First-principles data

Crystal  Symmetry  System  lab value  Functional  Remark  Result
HfTi2N4  Cmcm  -  -  r2SCAN meta-GGA  -  density 7.62 g/cm3; E_compound − E_competing phases 27 meV/atom; cohesive energy 6.72 eV per atom; total DOS at the Fermi energy 0.06 per eV per atom
Pb4Sb2S  I4/mmm  -  -  r2SCAN meta-GGA  -  density 7.685 g/cm3; nearest-neighbor distance averaged over all atoms 2.899 Å; unit-cell edge length a 5.365 Å; unit cell dimension c 16.58 Å; average Pb-site bond length (2 nearest neighbors) 2.872 Å
rhombohedral magnesium zirconium oxide (MgZr6O12)  R-3, No. 148  -  -  r2SCAN meta-GGA  -  density 5.68 g/cm3; E_compound − E_competing phases 66 meV/atom; cohesive energy 7.19 eV per atom; total DOS at the Fermi energy 0.20 per eV per atom
Y2PtSe4  P21/c  -  -  r2SCAN+rVV10  -  density 6.88 g/cm3; E_compound − E_competing phases 52 meV/atom; cohesive energy 5.28 eV per atom
Re2FePt  P-6m2  -  -  r2SCAN meta-GGA  -  density 18.34 g/cm3; E_compound − E_competing phases 324 meV/atom; cohesive energy 6.28 eV per atom; total DOS at the Fermi energy 0.66 per eV per atom
glassy Ta0.38Ga0.37Ti0.25O2  -  -  -  r2SCAN+rVV10  a learned potential made the glass  density 5.960 g/cm3; tensile modulus 91.698 GPa; average cation coordination 5.161; mean bond distance 1.928 Å; formation energy -2.762 eV per atom
monoclinic gold rhodium fluoride (AuRhF6)  C2/m, No. 12  -  -  r2SCAN+rVV10  -  density 6.75 g/cm3
orthorhombic LaSi3N5  P2_12_12_1, No. 19  -  -  r2SCAN meta-GGA  -  density 4.56 g/cm3; E_compound − E_competing phases -12 meV/atom; cohesive energy 6.13 eV per atom
monoclinic copper aluminum phosphide (CuAlP4)  P2_1/c, No. 14  -  -  r2SCAN meta-GGA  -  density 3.13 g/cm3; E_compound − E_competing phases 64 meV/atom; cohesive energy 3.79 eV per atom; total DOS at the Fermi energy 0.06 per eV per atom
α-GeTe  -  -  density = 6.14 g/cm³, cohesive energy = 589 kJ/mol (heats of formation)  r2SCAN+rVV10  -  density 6.12 g/cm3; E_compound − E_competing phases 24 meV/atom; cohesive energy 3.33 eV per atom
monoclinic intermetallic Sc4CoRh  C2/c, No. 15  -  -  r2SCAN meta-GGA  elastically unstable  density 4.82 g/cm3
cubic intermetallic FeRu  Pm-3m, No. 221  -  -  r2SCAN meta-GGA  -  density 9.99 g/cm3; E_compound − E_competing phases 48 meV/atom; cohesive energy 5.43 eV per atom; total DOS at the Fermi energy 0.72 per eV per atom
cubic manganese nickel sulfide (MnNi3S4)  P-43m, No. 215  (110) biaxial strain, ε = -2.25%  -  r2SCAN meta-GGA  -  density 4.594 g/cm3; nearest-neighbor distance averaged over all atoms 2.152 Å; minimum distance from Mn to its nearest neighbors 2.139 Å; maximum distance from Mn to its first-shell neighbors 2.142 Å; relative change in the (110) interplanar spacing 2.037 %
cubic intermetallic MnRuNiAl  F-43m, No. 216  uniaxial strain ε = +1.5% along [001]  -  r2SCAN meta-GGA  -  density 7.876 g/cm3; nearest-neighbor distance averaged over all atoms 2.549 Å; minimum distance from Mn to its nearest neighbors 2.549 Å; maximum distance from Mn to its first-shell neighbors 2.549 Å; average transverse strain -0.490 %
cubic intermetallic WCu7  Fm-3m, No. 225  -  -  r2SCAN meta-GGA  -  density 10.63 g/cm3; nearest-neighbor distance averaged over all atoms 2.589 Å; unit-cell edge length a 7.323 Å; average Cu-site bond length (12 nearest neighbors) 2.589 Å
monoclinic calcium iron molybdenum oxide (Ca2FeMo3O12)  C2/c, No. 15  -  -  r2SCAN+U  -  density 4.61 g/cm3; E_compound − E_competing phases 28 meV/atom
Tl2Ge2O7  C2/m  -  -  r2SCAN meta-GGA  -  density 7.27 g/cm3; E_compound − E_competing phases 27 meV/atom; cohesive energy 4.22 eV per atom
monoclinic copper titanium sulfide (Cu4Ti3S6)  P2_1/m, No. 11  -  -  r2SCAN meta-GGA  -  density 4.67 g/cm3; E_compound − E_competing phases 197 meV/atom; cohesive energy 4.54 eV per atom; total DOS at the Fermi energy 0.21 per eV per atom
glassy Hf0.62Zr0.33La0.05O1.98  -  -  -  r2SCAN+rVV10  a learned potential made the glass  density 8.05 g/cm3
KHTe2O6F2  P-1  -  -  r2SCAN+rVV10  -  density 3.91 g/cm3; E_compound − E_competing phases 32 meV/atom; cohesive energy 3.73 eV per atom
Sc2Ni  I4/mmm  -  -  r2SCAN meta-GGA  -  density 4.31 g/cm3; cohesive energy 4.52 eV per atom; total DOS at the Fermi energy 0.834 per eV per atom
amorphous Ti75Al25  -  -  -  r2SCAN meta-GGA  a learned potential made the glass; some cells are partly ordered  density 4.19 g/cm3
tetragonal intermetallic Cr4Al  I4/m, No. 87  -  -  r2SCAN meta-GGA  -  density 5.91 g/cm3; E_compound − E_competing phases -21 meV/atom; cohesive energy 3.62 eV per atom
monoclinic aluminum selenide (Al2Se3)  Cc, No. 9  -  density = 3.91 g/cm³ (monoclinic); Al2Se3 (phase not stated): cohesive energy = 3.93 eV per atom (heats of formation)  r2SCAN meta-GGA  -  density 3.83 g/cm3; E_compound − E_competing phases -43 meV/atom; cohesive energy 3.96 eV per atom
Li3MnC  P4/nmm  -  -  r2SCAN meta-GGA  -  density 2.31 g/cm3; E_compound − E_competing phases 116 meV/atom; cohesive energy 3.05 eV per atom; total DOS at the Fermi energy 0.33 per eV per atom
orthorhombic barium lead copper oxide (Ba7PbCu24O32)  Fmmm, No. 69  -  -  r2SCAN+U  -  density 5.62 g/cm3; E_compound − E_competing phases 22 meV/atom
tetragonal cadmium iron sulfide (CdFe2S4)  I-4, No. 82  -  -  r2SCAN meta-GGA  -  density 3.70 g/cm3; cohesive energy 3.76 eV per atom
tetragonal lead gold fluoride (PbAu2F8)  I-4, No. 82  -  -  r2SCAN meta-GGA  -  density 7.41 g/cm3; E_compound − E_competing phases -69 meV/atom; cohesive energy 3.14 eV per atom
orthorhombic intermetallic Sr2Ca2NiCo3  Pmm2, No. 25  (1,1) superlattice  -  DFT (PBEsol)  -  density 4.428 g/cm3; nearest-neighbor distance averaged over all atoms 2.552 Å; unit-cell edge length a 3.985 Å; unit cell dimension b 4.385 Å; unit cell dimension c 10.54 Å; mean Ca–neighbor distance (7 nearest neighbors) 3.079 Å
cubic bismuth indium oxide (Bi3In5O12)  Ia-3d, No. 230  -  -  r2SCAN meta-GGA  -  density 7.97 g/cm3
Al3GaN4  Cm  -  -  r2SCAN meta-GGA  -  density 4.029 g/cm3; nearest-neighbor distance averaged over all atoms 1.894 Å; unit-cell edge length a 11.44 Å; unit cell dimension b 3.125 Å; unit cell dimension c 5.410 Å; β (conventional cell) 118.2 °
VZn3  P4/mmm  -  -  r2SCAN meta-GGA  -  density 7.38 g/cm3; E_compound − E_competing phases -17 meV/atom; cohesive energy 2.38 eV per atom; total DOS at the Fermi energy 0.40 per eV per atom